Simulation summary

r²SCAN gives hilgardite-type Eu₂B₅O₉Cl an opposite-spin valence band edge below the VBM of 4.76 eV and an opposite-spin CBM relative to the overall CBM of 0.30 eV.
r2SCAN+rVV10 gives Cc Cu2SiS3(010) on R-3m Bi2Te3(0001) an ideal work of separation of 0.257 J/m², a minimum atom–atom distance between film and substrate of 2.87 angstrom and an interfacial dipole of 0.465 eV.
r²SCAN predicts that Ag1 O6 Ru1 Ta1 [P312, trigonal] has a N(E_F) with SOC of 0.19 per eV per atom.
r2SCAN + SOC predicts that p-type transport in Ba1 Sb2 [P2₁/m, monoclinic] (remark: The undoped crystal's own electrons and holes change the coefficient by 10 μV/K or more up to 10²⁰ per cm³ at 300 K, up to 10²⁰ at 600 K and up to 10²⁰ at 900 K, and the second set's often at heavier doping and lower temperature too. Those values, of which some even have their sign reversed, hang on the overlap, and on giving electrons and holes the same relaxation time. r2SCAN can close a real gap) has a 900 K Seebeck coefficient when doped to 1e+18 carriers per cubic centimeter of -35 uV/K, a 900 K Seebeck coefficient when doped to 1e+19 carriers per cubic centimeter of -32 uV/K and a 900 K Seebeck coefficient when doped to 1e+21 carriers per cubic centimeter of 44 uV/K.
r2SCAN+D4 gives C1 O2 [P4₂/mnm, tetragonal] (at 1 GPa) a calculated minimum vertical band gap of 7.813 eV.
r²SCAN predicts that RuO2 [P42/mnm] has an a-axis lattice constant of 4.480 angstrom, a unit-cell parameter c of 3.107 angstrom, a D_calc of 7.088 g cm⁻³, a nearest-neighbor distance averaged over all atoms of 1.935 angstrom and a mean nearest-neighbour (NN) distance of ruthenium for a coordination number of 6 of 1.967 angstrom. Experiment gives it a = 4.52, c = 3.12 Å (C4 (rutile) type) and a density of 6.97 g/cm³ (tetragonal, relative density).
r²SCAN gives ordered CaAu₂In₀.₅Ga₁.₅ [P4̄m2, tetragonal] a plasma energy ħω_p of 5.57 eV, a root-mean-square Fermi velocity of 8.01 ×10⁵ m/s, a ρλ of 13.2 ×10⁻¹⁶ Ω m², a minimum plasma frequency of 4.43 eV, a max. plasma freq. of 6.06 eV and a ρ_0λ along the best axis of 10.8 ×10⁻¹⁶ Ω m².
HSE gives C12H12Cl3N2Sb [P-1] a calculated direct band gap of 3.68 eV, a calculated E_gap with SO coupling of 3.66 eV and a calculated smallest direct gap including spin–orbit coupling (SOC) of 3.66 eV.
r²SCAN predicts that the O self-interstitial in amorphous Sc₀.₄O₀.₆ (averaged over sites) (remark: the same calculation in HSE06 failed its lab check; a learned potential made the glass) has a (1+/0) level relative to the valence band maximum of 0.16 eV, a (0/1-) level relative to the valence band maximum of 1.35 eV, a (1-/2-) level relative to the valence band maximum of 0.72 eV and a (0/2-) level relative to the valence band maximum of 1.03 eV.
HSE predicts that a (001) film of MnO2 (about 10 Å thick) (remark: not the ground state) has a magnetic moment per atom of 1.00 Bohr magnetons per atom.
r²SCAN gives Hf1 In1 Sc14 [P4/mmm, tetragonal] a N_3d(E_F) of Sc in states/(eV·Sc atom) of 1.14, a N_5d(E_F) of Hf in states/(eV·Hf atom) of 1.08, a N_5s(E_F) of In in states/(eV·In atom) of 0.011 and a N_5p(E_F) of In in states/(eV·In atom) of 0.22.
HSE06+BSE predicts that F6 Hg1 Rb1 Sc1 [P312, trigonal] (-1.2% uniaxial deformation along [112̄0]) has an E_b (lowest direct exciton) of 2.227 eV, a spectral position of the lowest-energy bright exciton of 3.187 eV and a BSE refractive index at 589 nm of 1.580.